Computed values

## Zn-Ga-Al compound Zn₆Ga₂Al (space group P1̄)
r2SCAN results
free-carrier plasma frequency: 9.48 eV
root-mean-square Fermi velocity: 13.9 ×10⁵ m/s
figure of merit ρ0λ: 8.08 ×10⁻¹⁶ Ω m²
smallest principal plasma frequency: 8.47 eV
plasma frequency along the direction where it is highest: 10.14 eV
ρ0λ along the best axis: 7.43 ×10⁻¹⁶ Ω m²

## V6CrGa (space group Amm2)
r2SCAN results
free-carrier plasma frequency: 2.67 eV
root-mean-square Fermi velocity: 1.79 ×10⁵ m/s
figure of merit ρ0λ: 13.9 ×10⁻¹⁶ Ω m²
smallest principal plasma frequency: 2.26 eV
plasma frequency along the direction where it is highest: 3.34 eV
ρ0λ along the best axis: 9.38 ×10⁻¹⁶ Ω m²